Within r²SCAN, tetragonal Y-Zr-Ga compound YZrGa4 (I-4m2, No. 119) is found to have an atomic volume of 19.3 Å^3/atom.
monoclinic InAu5Sb2 (indium gold antimonide) (P2_1/m, No. 11) was studied in HSE06, where its near-Fermi-level density of states (DOS, window half-width ≈ 0.4 eV) equals 0.298 states/eV per atom.
orthorhombic LiTlThSe3 (lithium thallium thorium selenide) (Cmcm, No. 63) was studied in r2SCAN+rVV10, where its energy offset between the first and second valence bands equals 0.03 eV.
Within rev-vdW-DF2, the I_{Se} defect in tetragonal AuGaSe2 (gold gallium selenide) (P4_2/m, No. 84) (1 of 16 replaced) (remark: doubtful: the moment doesn't fit the electron count, so bands are partly filled on this k-mesh) is found to have a total spin magnetic moment of the cell of 0.751 μB and a largest single-site spin moment (m_max) of 0.108 μB.
orthorhombic Mn5Si (manganese silicide) (Amm2, No. 38) was studied in r²SCAN, where its closest Mn–Si contact distance equals 2.53 angstrom and its nearest-neighbour Mn–Mn distance equals 2.58 angstrom.
Within PBEsol, cubic Y-Zn-Al compound Y2ZnAl (Fm-3m, No. 225) is found to have a near-Fermi-level density of states (DOS, window half-width ≈ 0.2 eV) of 0.635 states/eV per atom, a mean carrier speed at the Fermi energy of 3.547 10⁵ m/s, a directionally averaged bare plasma frequency of 3.256 eV and a direction-averaged ρλ of 19.52 10⁻¹⁶ Ω m².
rhombohedral Zn4S3Te (R3m, No. 160) was studied in WC, where its atomic volume equals 21.2 Å^3/atom.
orthorhombic Sr-Mo-Fe compound SrMoFe (Imma, No. 74) was studied in r²SCAN, where its magnetic moment per atom equals 0.00 μ_B/atom.
Within r2SCAN+rVV10 shifted to the HSE06 gap, rhombohedral AlSiPo (R-3m, No. 166) is found to have a refractive index at 589 nm (E ⊥ c) of 3.65 and a refractive index for 589 nm light polarised parallel to the c-axis of 3.43.
ErAgPb (P-62m) was studied in r²SCAN, where its density of electronic states at ε_F equals 0.13 per eV per atom.
Li5ReN4 (Pmmn) was studied in HSE06, where its computed E_g^dir equals 4.08 eV, its computed E_g^SOC equals 4.08 eV and its computed lowest direct bandgap including spin-orbit interaction equals 4.08 eV.
Ti5CuNi2 (P42/mmc) was studied in BEEF-vdW, where its near-Fermi-level density of states (DOS, window half-width ≈ 0.4 eV) equals 1.551 states/eV per atom.
trigonal SrCrAsO6 (P312, No. 149) was studied in r2SCAN+U, where its saturation magnetization equals 0.10 T.
Within r²SCAN, orthorhombic AgCuSe (silver copper selenide) (Cmcm, No. 63) is found to have a √⟨u²⟩ per Cartesian component for Ag at 0 K of 0.061 angstrom, a √⟨u²⟩ per Cartesian component for Cu at 0 K of 0.057 angstrom and a √⟨u²⟩ per Cartesian component for Se at 0 K of 0.047 angstrom.
Within SG4, rhombohedral GaAl5N5Sb (R3, No. 146) is found to have a lowest zone-centre optic mode frequency (negative when imaginary) of 112.7 cm^-1.
Within r²SCAN, Ga2Al2TeS3Se2 (P1) is found to have an atomic volume of 25.1 Å^3/atom.